Computed values

fluorite strontium fluoride (space group Fm-3m) was studied in PBE, where its conventional cell volume (Z = 4) equals 201.5 Å³.